Simulation summary

crystal & symmetry & method & net magnetic moment μ [Bohr magnetons per atom] \\
\hline
La3Fe2B2N3 & I4/mmm & PBEsol+SOC & 0.3 \\
Co$_{2}$(OH)$_{3}$Cl (cobalt hydroxychloride) & C2/m & r²SCAN+U & 0.3 \\
Bi$_{2}$Sc$_{5}$Sb$_{2}$ & Cmce & r2SCAN meta-GGA & 0.3 \\
CrTlRb$_{2}$Br$_{6}$ & P2$_{1}$/c & r²SCAN+U+rVV10 & 0.0 \\